compound	symmetry	system	functional	result
Co₃IrGa₄	Pmmm	-	PBEsol+DMFT	electronic specific heat coefficient C_el/T 19.960 mJ/(mol K²)
Ta₄Nb₄Rh	I4/mmm	-	DFT (r2SCAN)	distance to the convex hull 0.0 meV atom⁻¹; energy of cohesion 7.19 eV/atom; density of states at the Fermi energy 0.85 per eV per atom; γ_band 18.00 mJ/(mol K²); mass per unit volume 12.71 g/cm3; ΔE_f with SOC -0.190 eV/atom
Hf4GaBi	I422	-	DFT (r2SCAN)	distance to the convex hull 68 meV atom⁻¹; energy of cohesion 5.39 eV/atom; density of states at the Fermi energy 0.33 per eV per atom; γ_band 4.62 mJ/(mol K²); mass per unit volume 12.89 g/cm3; ΔE_f with SOC -0.285 eV/atom
MnGaAl₃	Imma	(001)-plane biaxial strain: -0.75%	PBEsol+DMFT	electronic specific heat coefficient C_el/T 11.670 mJ/(mol K²)